Within r2SCAN+rVV10, Sr2CaAs2 (space group I-42d, tetragonal) is found to have a net moment of 0.00 μB/formula unit. EuNiGe3 (space group I4mm) was studied in hybrid DFT (HSE06) (remark: other calculations of this phase find no net moment), where its net moment equals 6.95 μB/formula unit. Fe3SSe2 (space group P3m1, trigonal) was studied in DFT (PBE) (remark: another spin order may be lower), where its net moment equals 6.36 μB/formula unit. trigonal dititanium carbide (space group R-3m, rhombohedral) was studied in DFT (r2SCAN), where its net moment equals 0.00 μB/formula unit. Within DFT (r2SCAN), V2WC3 (space group Immm, orthorhombic) is found to have a net moment of 0.00 μB/formula unit. Within r2SCAN+U+rVV10, ilmenite-type TiSnO3 (space group R-3, rhombohedral) is found to have a net moment of 0.00 μB/formula unit. Within rev-vdW-DF2, Al8C5S2 (space group P-3m1, trigonal) is found to have a net moment of 0.00 μB/formula unit. Within DFT (r2SCAN), NaYb2TaO6 (space group Pmn21, orthorhombic) is found to have a net moment of 2.0 μB/formula unit. W3CrN4 (space group P3m1, trigonal) was studied in DFT (PBE) (remark: another spin order may be lower), where its net moment equals 1.91 μB/formula unit. Within r2SCAN+U, Na3Dy4AgCu24O32 (space group Im-3, cubic) (remark: 4f moments left out) is found to have a net moment of 0.00 μB/formula unit. Ni4Pt3 (space group I4/mmm, tetragonal) was studied in DFT (r2SCAN), where its net moment equals 3.93 μB/formula unit. KSr4P2I3 (space group P-3m1, trigonal) was studied in DFT (r2SCAN), where its net moment equals 0.00 μB/formula unit.